First-principles data

Pd₃LaSe₄ (No. 223)
functional: DFT (r2SCAN)
average Bader charge of La: 1.85 e
average Bader charge of Pd: 0.15 e
average Bader charge of Se: -0.57 e

2H-molybdenum diselenide, Re_Mo
functional: r²SCAN+rVV10 with HSE06 band edges
emission linewidth at room temperature for hole capture by the 0 charge state: 0.24 eV

InBeKF₄ (No. 11)
functional: r²SCAN+rVV10
magnitude of the Be quadrupole coupling constant: 0.275 MHz
highest Be NQR frequency: 0.152 MHz
V_zz(In): 8.25 ×10²¹ V/m²
In quadrupolar asymmetry parameter η_Q: 0.30
magnitude of the In quadrupole coupling constant: 154 MHz
highest In NQR frequency: 25.5 MHz

SrTe₂F₁₀ (No. 15), La_Sr
functional: r²SCAN+rVV10 with HSE06 band edges
emission linewidth at room temperature for hole capture by the -1 charge state: 0.68 eV

Ga₄Au₂La₃ (No. 12)
functional: DFT (r2SCAN)
interband ε_2 at 3 eV: 13
interband ε_2 at 5 eV: 9.3

Ba₄AsSe₃ (No. 221)
functional: hybrid DFT (HSE06)
calculated band gap E_g: 0.00 eV

Bi₂AgPtO₆ (No. 146), N_O (4-fold site), 1 in 18
functional: DFT (PBEsol)
substitutional energy: 2.98 eV

CuNi₃La₆ (No. 11)
functional: DFT (r2SCAN)
partial DOS of La 5d states at E_F per eV and La atom: 1.02
partial DOS of La 4f states at E_F per eV and La atom: 0.096
partial DOS of Ni 3d states at E_F per eV and Ni atom: 0.29
partial DOS of Cu 3d states at E_F per eV and Cu atom: 0.084

U₂CeRb₂Se₆ (No. 12)
functional: r²SCAN+rVV10
distance to the convex hull: 11 meV atom⁻¹
atomisation energy per atom: 4.85 eV atom⁻¹
mass per unit volume: 5.50 g/cm³
formation energy with SOC: -1.735 eV atom⁻¹

SnSiSe3 (P21/c), Sb on Sn's site, in the growth that favours it most
functional: r²SCAN+rVV10 with HSE06 band edges
remark: further charges may be stable
formation energy for E_F in the middle of the band gap: 0.62 eV

WVNb (No. 67)
functional: DFT (r2SCAN)
450 nm reflectance: 55 %
550 nm reflectance: 59 %
633 nm reflectance: 62 %
650 nm reflectance: 62 %

a-HfO₂ with a crystalline Pd₃Ru overlayer, with 2 interfacial O atoms per nm²
functional: DFT (r2SCAN)
remark: a learned potential made the glass; this method failed its lab check
effective gate work function φ_m,eff: 5.233 eV

ZnAg₂Sc₃ (No. 123)
functional: DFT (r2SCAN)
minimum optical phonon frequency ω_min at the Γ point (imaginary modes negative): 78.76 cm^-1

ScNi₂B₂C (scandium nickel borocarbide) (No. 139)
functional: linear response in PBEsol
dimensionless e-ph coupling constant: 0.92

Zn₂Ge₂AsP₃ (No. 5), (100)-oriented surface, terminated by a half layer of P over ZnGe, from the bulk band edges
functional: hybrid DFT (HSE06)
surface electron affinity χ: 3.91 eV

Sc6MgSn (P4/mmm)
functional: DFT (r2SCAN)
interband ε_2 at 0.5 eV: 67
interband ε_2 at 0.75 eV: 47
interband ε_2 at 1 eV: 33
interband ε_2 at 1.25 eV: 25
interband ε_2 at 1.5 eV: 20
interband ε_2 at 2 eV: 12